{"formula": "SrSbSe2F", "sg": "#129", "case": "(101) facet, Sb-terminated, with Se beneath and, on the other side, F-terminated, with SrSe beneath", "xc": "r2SCAN+rVV10", "average surface formation energy [J/m2]": 0.56, "isotropic part of the mean tensile surface stress [N/m]": 0.6}
{"formula": "Ba3Sn5", "sg": "#63", "case": "(001) facet, terminated by a half-occupied layer of Sn, with 2 Ba beneath and, on the other side, terminated by a half-occupied layer of Sn, with BaSn3 beneath", "xc": "r²SCAN", "average surface formation energy [J/m2]": 0.60, "isotropic part of the mean tensile surface stress [N/m]": 0.5}
{"formula": "Mn13Si3", "sg": "#99", "case": "(001) facet, Mn-terminated, with 2 Si, Mn, 4 Mn and Mn2Si beneath and, on the other side, terminated by 4 Mn, with Mn beneath", "xc": "r²SCAN", "average surface formation energy [J/m2]": 1.87, "isotropic part of the mean tensile surface stress [N/m]": 0.7}
{"formula": "Ti6AlSi", "sg": "P-6m2", "case": "(10-10) surface, ending in TiSi over 2 Ti and, on the other side, ending in TiAl over 2 Ti", "xc": "r²SCAN", "average surface formation energy [J/m2]": 2.11, "isotropic part of the mean tensile surface stress [N/m]": 2.5}
{"formula": "Mg3Te2Se", "sg": "#9", "case": "(101) facet, Mg-terminated, with MgTe2Se beneath", "xc": "r2SCAN+rVV10", "average surface formation energy [J/m2]": 0.51, "isotropic part of the mean tensile surface stress [N/m]": 0.2}
{"formula": "Ba2BiCu2S5", "sg": "#12", "case": "(001) facet, Ba-terminated, with CuS beneath and, on the other side, S-terminated, with Bi beneath", "xc": "r²SCAN", "average surface formation energy [J/m2]": 0.53, "isotropic part of the mean tensile surface stress [N/m]": -0.1}
{"formula": "Sc4Ir7Ge6", "sg": "#229", "case": "(111) facet, terminated by 3 Ge, with Sc4Ir6 beneath and, on the other side, Ir-terminated, with 3 Ge beneath", "xc": "r²SCAN", "average surface formation energy [J/m2]": 1.84, "isotropic part of the mean tensile surface stress [N/m]": 1.4}
{"formula": "Ho2Zn17", "sg": "#166", "case": "(10-11) facet, terminated by 2 Zn, with Ho beneath and, on the other side, Zn-terminated, with 2 Zn beneath", "xc": "r²SCAN", "average surface formation energy [J/m2]": 1.28, "isotropic part of the mean tensile surface stress [N/m]": 0.9}
{"formula": "AgCu2MnSe4", "sg": "#121", "case": "(110) facet, AgMnSe2-terminated, with Se beneath and, on the other side, Se-terminated, with 2 Cu beneath", "xc": "r²SCAN", "average surface formation energy [J/m2]": 0.41, "isotropic part of the mean tensile surface stress [N/m]": 0.2}
{"formula": "yttrium gallium garnet", "sg": "#230", "case": "(100) facet, terminated by a half-occupied layer of YGa, with 2 O beneath", "xc": "r²SCAN", "average surface formation energy [J/m2]": 1.67, "energy of filled surface states above the top of the valence band [eV]": 1.42, "energy of the lowest unoccupied surface state below the CBM [eV]": 1.85, "isotropic part of the mean tensile surface stress [N/m]": 1.2}
{"formula": "MnGa4", "sg": "#229", "case": "(211) facet, terminated by 2 Ga, with MnGa2 beneath and, on the other side, MnGa2-terminated, with 2 Ga beneath", "xc": "r²SCAN", "average surface formation energy [J/m2]": 1.23, "isotropic part of the mean tensile surface stress [N/m]": -0.4}
{"formula": "Nb2Rh2GaSb", "sg": "#122", "case": "(101) facet, Rh-terminated, with NbSb, Rh and NbGa beneath and, on the other side, NbSb-terminated, with Rh and NbGa beneath", "xc": "r²SCAN", "average surface formation energy [J/m2]": 2.10, "isotropic part of the mean tensile surface stress [N/m]": 3.0}
{"formula": "Cu2MnAlSe4", "sg": "#82", "case": "(101) facet, terminated by a half-occupied layer of Cu, with Se and Mn beneath and, on the other side, terminated by a half-occupied layer of Cu, with Se beneath", "xc": "r²SCAN", "average surface formation energy [J/m2]": 0.55, "isotropic part of the mean tensile surface stress [N/m]": 0.0}
{"formula": "Ag2(O2)F3", "sg": "#2", "case": "(001) facet, O-terminated, with O beneath and, on the other side, F-terminated, with Ag beneath", "xc": "r²SCAN", "average surface formation energy [J/m2]": 0.11, "isotropic part of the mean tensile surface stress [N/m]": 0.1}
{"formula": "defect zinc-blende Si3P4", "case": "(111) facet, P-terminated, with 3 P beneath and, on the other side, terminated by 3 Si, with 3 P beneath", "xc": "r²SCAN", "average surface formation energy [J/m2]": 0.95, "isotropic part of the mean tensile surface stress [N/m]": 0.4}
{"formula": "Ta3S5", "sg": "#1", "case": "(21-2) facet, TaS5-terminated, with 5 Ta beneath and, on the other side, terminated by 5 S, with 5 Ta beneath", "xc": "r²SCAN", "average surface formation energy [J/m2]": 1.36, "isotropic part of the mean tensile surface stress [N/m]": 0.5}
{"formula": "ordered Mg0.125Zn0.875O", "sg": "#156", "case": "(10-10) facet, Zn2O2-terminated, with MgZnO2 beneath and, on the other side, Zn2O2-terminated, with Zn2O2 and MgZnO2 beneath", "xc": "r²SCAN", "average surface formation energy [J/m2]": 1.13, "energy of filled surface states above the top of the valence band [eV]": 0.40, "isotropic part of the mean tensile surface stress [N/m]": -1.5}
{"formula": "Y2Ru2Si2C", "sg": "C2/m", "case": "(100) surface, ending in C over Y and, on the other side, ending in Y over Si", "xc": "r²SCAN", "average surface formation energy [J/m2]": 1.93, "isotropic part of the mean tensile surface stress [N/m]": 1.3}
{"formula": "Y3Ge4", "sg": "#63", "case": "(010) facet, terminated by 2 Ge, with Y beneath and, on the other side, Y-terminated, with 2 Ge beneath", "xc": "r²SCAN", "average surface formation energy [J/m2]": 1.00, "isotropic part of the mean tensile surface stress [N/m]": 1.0}
{"formula": "Ba2Sc2(B2O5)(BO3)2", "sg": "#15", "case": "(001) facet, terminated by a half-occupied layer of Sc2O2, with O beneath", "xc": "r²SCAN", "average surface formation energy [J/m2]": 0.98, "energy of filled surface states above the top of the valence band [eV]": 0.28, "isotropic part of the mean tensile surface stress [N/m]": 0.0}
{"formula": "In4Sn3O12", "sg": "#1", "case": "(20-1) facet, terminated by 2 O, with 2 O and O beneath and, on the other side, O-terminated, with O and O beneath", "xc": "r²SCAN", "average surface formation energy [J/m2]": 1.13, "energy of filled surface states above the top of the valence band [eV]": 0.60, "isotropic part of the mean tensile surface stress [N/m]": 3.9}
{"formula": "YTa2N4", "sg": "#63", "case": "(001) facet, N-terminated, with Ta beneath and, on the other side, YN-terminated, with N beneath", "xc": "r²SCAN", "average surface formation energy [J/m2]": 1.87, "isotropic part of the mean tensile surface stress [N/m]": -2.1}
{"formula": "Pr3InO", "sg": "#221", "case": "(110) facet, PrInO-terminated, with 2 Pr beneath and, on the other side, terminated by 2 Pr, with PrInO beneath", "xc": "r²SCAN", "average surface formation energy [J/m2]": 1.20, "isotropic part of the mean tensile surface stress [N/m]": 1.3}
{"formula": "Ho2CdGe2", "sg": "#127", "case": "(001) facet, terminated by 2 Ho, with CdGe2 beneath and, on the other side, CdGe2-terminated, with 2 Ho beneath", "xc": "r²SCAN", "average surface formation energy [J/m2]": 1.74, "isotropic part of the mean tensile surface stress [N/m]": 0.0}